Simulation summary

Within HISS, monoclinic tricobalt tetraselenide (remark: other calculations of this phase find no net moment) is found to have a magnetic moment of 3.00 μB per formula unit.
YSc₃C₃ (P222₁) was studied in r2SCAN+rVV10, where its magnetic moment per formula unit equals 0.00 μB.
Within r2SCAN meta-GGA, Ba₂ScTiO₆ (Fm3̄m) (remark: doubtful: two programs disagree under PBEsol; another spin order may be lower) is found to have a magnetic moment per formula unit of 1.00 μB.
CsMnVF₆ (P312) was studied in DFT-LDA (remark: another spin order may be lower), where its total magnetic moment equals 7.00 μB/formula unit.